{"compound": "monoclinic ErF7Pt", "space_group": "P21/c", "method": "DFT (r2SCAN)", "electron effective mass [electron masses]": 4.70}